DFT results

Hg₂AgBSe₂S₂ [#31]; r2SCAN meta-GGA; conventional cell volume (Z = 2): 359.1 Å³
Cu2PdCl4 [P21/c]; r2SCAN+rVV10; cell volume V: 291.9 Å³; number of atoms in the cell: 14
Rh [Fm-3m]; GGA-PBEsol; unit-cell volume (4 atoms): 53.96 Å³; volume per atom: 13.49 Å³
K2CdO2 [Pbcn]; GGA-PBEsol; unit cell volume: 376.1 Å³; number of atoms in the cell: 20; volume per atom: 18.80 Å³
CoPdGe2Si2 [R3m]; r2SCAN+rVV10; unit cell volume (hexagonal axes, 18 atoms): 270.3 Å³; volume per atom: 15.02 Å³
gallium aluminum sulfide GaAlS₃ [#12]; PET-MAD-S 1.6 (machine-learned potential); unit cell volume: 379.5 Å³; number of atoms in the cell: 20
SnHgK₂Po₄ [#121]; r2SCAN+rVV10; unit cell volume (Z = 2): 573.0 Å³; volume per atom: 35.81 Å³
WRu [Pmma]; vdW-DF3-opt1; unit cell volume: 58.65 Å³; number of formula units Z: 2